Calculated properties

SrCaZnPAs (space group Cmc21)
functional: HSE06
calculated max. energy gap near E_F: 1.456 eV
calculated ε(lowest unoccupied) − ε(highest occupied): 1.456 eV

geikielite (MgTiO3) (space group R-3), Te substituting for Mg, 1 in 8
functional: r2SCAN
calculated max. energy gap near E_F: 2.239 eV
calculated ε(lowest unoccupied) − ε(highest occupied): 0.118 eV
lab value: undoped MgTiO3 (geikielite, R-3): band gap = 3.7 eV

Rb2YScSe4 (space group P2/m), lutetium incorporated on the scandium sublattice (LuSc), on 1 of 4 sublattice sites
functional: sX-LDA
calculated max. energy gap near E_F: 2.267 eV
calculated ε(lowest unoccupied) − ε(highest occupied): 2.267 eV

Mg2HfSnO6 (space group R3), neutral tin-on-hafnium antisite defect (SnHf), cell size N_atoms = 40
functional: r2SCAN
calculated max. energy gap near E_F: 4.108 eV
calculated ε(lowest unoccupied) − ε(highest occupied): 4.108 eV